Calculated properties

NpSi3 (P4/mmm) was studied in HSE06 hybrid DFT, where its unit-cell volume equals 67.01 Å³, its number of formula units Z equals 1 and its volume per atom equals 16.75 Å³.

HfAs (P4/nmm) was studied in HISS, where its conventional cell volume (4 atoms) equals 77.88 Å³ and its volume per atom equals 19.47 Å³.

Within r2SCAN+rVV10, Sr3Cu2Sc2O5S2 (I4/mmm) is found to have a unit cell volume of 423.9 Å³, a number of atoms in the cell of 28 and a volume per atom of 15.14 Å³.

Rb2NaCeF6 (Fm-3m) was studied in r2SCAN+U, where its cell volume (Z = 4) equals 740.8 Å³ and its volume per atom equals 18.52 Å³.

Within r2SCAN+U, EuNi2V2O8 (R-3) is found to have a conventional cell volume (hexagonal axes) of 457.1 Å³ and a number of atoms in the cell of 39.

Within DFT (PBEsol), YInAlSb3 (I4mm) is found to have a cell volume V of 319.1 Å³ and a number of atoms in the cell of 12.

Within r2SCAN meta-GGA, Fe5GaAl2 (I4/mmm) is found to have a unit-cell volume (Z = 2) of 199.7 Å³ and a volume per atom of 12.48 Å³.

FrIn2Cl3 (I4/mmm) was studied in PET-MAD-S 1.6 (machine-learned potential), where its unit cell volume equals 444.0 Å³ and its number of formula units Z equals 2.

In4GaN5 (I-4) was studied in HSE06 hybrid DFT, where its conventional cell volume (20 atoms) equals 291.6 Å³ and its volume per atom equals 14.58 Å³.

Within r2SCAN meta-GGA, KTaS3 (P63mc) is found to have a cell volume (Z = 2) of 257.2 Å³.

CuGaAl (P4/nmm) was studied in optB86b-vdW, where its cell volume (6 atoms) equals 96.19 Å³.

Be2AsO2 (P3) was studied in r2SCAN+rVV10, where its volume of the unit cell equals 275.4 Å³ and its number of formula units Z equals 4.

TiSn2O4 (P42/mbc) was studied in r2SCAN meta-GGA, where its unit cell volume (Z = 4) equals 431.5 Å³.

Within DFT (PBEsol), Cd2CuC10N4O8H14Cl4 (P-1) is found to have a unit-cell volume of 527.9 Å³, a number of formula units Z of 1 and a volume per atom of 12.28 Å³.

Within HSE06 hybrid DFT, Ti3Mo4 (I4/mmm) is found to have a unit cell volume of 221.9 Å³ and a number of formula units Z of 2.

Tl2HfO3 (Cmcm) was studied in DFT (PBEsol), where its cell volume equals 436.8 Å³ and its number of atoms in the cell equals 24.